Calculated properties

## AlPNCl₅ (#2)
r2SCAN+rVV10 results
net magnetic moment μ: 0.00 μ_B/atom

## indium tin iodide (InSn₂I₅) (#140)
r2SCAN+rVV10 results
net magnetic moment μ: 0.00 μ_B/atom

## RbSi₃P₃ (#36)
r2SCAN+rVV10 results
net magnetic moment μ: 0.00 μ_B/atom

## Nb₄SiTe₄ (#55)
r2SCAN+rVV10 results
net magnetic moment μ: 0.00 μ_B/atom

## MgSe₂O₅ (#60)
r2SCAN+rVV10 results
net magnetic moment μ: 0.00 μ_B/atom

## silver manganese fluoride (AgMnF₅) (#15)
r2SCAN+U results
net magnetic moment μ: 0.43 μ_B/atom

## rubidium iron telluride (RbFe₂Te₃) (#63)
r2SCAN+rVV10 results
net magnetic moment μ: 0.00 μ_B/atom

## SbTeI (C2/m)
rev-vdW-DF2 results
net magnetic moment μ: 0.00 μ_B/atom

## chromium nickel phosphide (CrNiP₂) (#194)
DFT-r2SCAN results
net magnetic moment μ: 0.00 μ_B/atom

## K₄NbS₂F₃ (#160)
HSE06+D3 results
net magnetic moment μ: 0.00 μ_B/atom

## potassium zinc nitride (KZnN) (#187)
DFT-r2SCAN results
net magnetic moment μ: 0.00 μ_B/atom

## VMoO₄F₂ (#2)
r2SCAN+rVV10 results
net magnetic moment μ: 0.00 μ_B/atom

## ordered Cs₀.₇₅K₀.₂₅F (#221)
DFT-r2SCAN results
net magnetic moment μ: 0.00 μ_B/atom

## ZrPt (Pm-3m)
DFT-r2SCAN results
net magnetic moment μ: 0.00 μ_B/atom

## ordered Mg₀.₇₅Cd₀.₂₅Se (#215)
r2SCAN+rVV10 results
net magnetic moment μ: 0.00 μ_B/atom

## Zn₂AlPS₂ (#44)
r2SCAN+rVV10 results
net magnetic moment μ: 0.00 μ_B/atom

## CeRhPd2 (P4/mmm)
DFT-r2SCAN results
net magnetic moment μ: 0.00 μ_B/atom

## monoclinic Cu₂GeS₃
r2SCANh results
net magnetic moment μ: 0.00 μ_B/atom

## Mg₂Pt intermetallic (#70)
DFT-PBE results
net magnetic moment μ: 0.00 μ_B/atom

## Sc₂Mn₃Rh intermetallic (#166)
DFT-r2SCAN results
net magnetic moment μ: 0.38 μ_B/atom

## sodium aluminum fluoride (Na₅Al₃F₁₄) (#128)
DFT-r2SCAN results
net magnetic moment μ: 0.00 μ_B/atom

## Lu3In (Pm-3m)
DFT-r2SCAN results
net magnetic moment μ: 0.00 μ_B/atom

## AuTeCl (#147)
r2SCAN+D4 results
net magnetic moment μ: 0.00 μ_B/atom

## lead platinum fluoride (PbPtF₆) (#148)
optB86b-vdW results
net magnetic moment μ: 0.00 μ_B/atom